Calculated properties

compound & symmetry & system & method & result \\
\hline
SrAlSiH & No. 156 & - & r2SCAN meta-GGA & effective hole mass parallel to the ab plane 0.67 mₑ; hole effective mass along [001] 0.72 mₑ \\
NiAuZn10 & Imm2 & - & r2SCAN meta-GGA & mean density of states in a window of roughly ±0.4 eV centred on EF 0.232 states/eV per atom \\
Ti6C5 & No. 12 & (110) surface plane, 13.1 Å thick film & r2SCAN meta-GGA & vacuum work function 2.63 eV \\
monoclinic hafnium dioxide & No. 14 & Y_Hf-Ca_Hf complex & r2SCAN meta-GGA & minimum computed energy of the pair at 4.54 Å relative to the pair at its shortest separation (total charge -3) -0.13 eV \\
Mg3Pb3Cu4In4 & No. 12 & C2/m chemical order, 75% hetero-pairs & DFT (PBEsol) & calculated band gap 0.00 eV \\
CaSn3O4 & No. 190 & - & MACE-MPA-0 (machine-learned potential) & mean atomic volume 18.2 Å³/atom \\
Mn2FeIrP2 & No. 26 & - & r2SCAN meta-GGA & DOS at EF 0.56 per eV per atom \\
NbV3Te8 & Cm & - & r²SCAN+rVV10 & volume dependence of the magnetic moment, ∂ln m/∂ln V 0.47; bulk modulus of elasticity 27.7 GPa \\